DFT results

According to r2SCAN+rVV10, Mg3O2(TeO3) (space group P-1) has a unit-cell volume of 227.5 Å³, a number of atoms in the cell of 18 and a volume per atom of 12.64 Å³.
At the r2SCAN+rVV10 level, K₂PdP₂ (space group Cmcm) shows a volume of the conventional unit cell (Z = 4) of 529.2 Å³.
At the r2SCAN meta-GGA level, Sr2Zn2OSe2F2 (space group I4/mmm) shows a cell volume of 313.4 Å³ and a number of atoms in the cell of 18.
At the GFN1-xTB (tight binding) level, InGa₃Al₂P₂As₄ (space group P1) shows a unit cell volume (12 atoms) of 275.8 Å³.